Within HSE06, the (001) facet of orthorhombic molybdenum nickel boride (MoNiB₂) (space group #62) (8.9 Å slab) is found to have a WF of 4.60 eV.

Within r2SCAN+rVV10, the (211) facet of tetragonal Th₂Hg intermetallic (space group #140) is found to have a WF of 3.65 eV.

The (103) surface of NdRh2Si2 (space group I4/mmm) (ending in Rh over Si) was studied in r2SCAN, where its WF equals 3.94 eV.

Within PBEsol, the (120) facet of orthorhombic iron nickel germanide (FeNi₂Ge₃) (space group #62) is found to have a WF of 4.66 eV.